Computed values

## Ba2GaNbO6 [Fm-3m]
r2SCAN meta-GGA results
lowest optical phonon at the zone centre (negative if imaginary): 130.8 cm⁻¹
mean electronic relative permittivity: 4.712
long-wavelength refractive index (mean over directions): 2.171
birefringence (extraordinary less ordinary index): 0.000

## MgYZn11 [C2/m]
r2SCAN meta-GGA results
electrons per atom (filled shells, Y 4d): 3.1
band centre from the Fermi level (filled shells, Y 4d): -2.03 eV
electrons per atom (filled shells, Zn 3d): 10
band centre from the Fermi level (filled shells, Zn 3d): -7.74 eV

## ErSi2 [Cmcm]
r2SCAN meta-GGA results
reflectance (450 nm): 45 %
reflectance (550 nm): 45 %
reflectance (633 nm): 49 %
reflectance (650 nm): 49 %

## Au2La3Zn [P4/mmm]
r2SCAN meta-GGA results
unscreened plasma energy of free electrons: 4.41 eV
least unscreened plasma energy over polarisations: 3.82 eV
lowest plasmon: 11.79 eV
plasmonic quality −ε1/ε2 at 633 nm: 0.34
sunlight absorbed by an opaque piece: 37 %
daylight through a 10 nm film: 28 %

## IN2NdPu [P21/m]
r2SCAN meta-GGA results
mean Bader basin volume (Nd): 19.8 Å³
mean Bader basin volume (Pu): 20.6 Å³
mean Bader basin volume (N): 15.6 Å³
mean Bader basin volume (I): 47.7 Å³

## DyInZn [P63/mmc]
r2SCAN meta-GGA results
states at the Fermi level: 0.57 per eV per atom

## As2BaPd4 [Cmmm]
r2SCAN meta-GGA results
resistivity times mean free path along worst axis: 21.8 ×10⁻¹⁶ Ω m²

## CuS7SnTb3 [P63], copper vacancy defect
HSE06 hybrid DFT results
remark: 4f levels left out
transition level above valence band (+1/-1): 0.53 eV
transition level below conduction band (+1/-1): 2.03 eV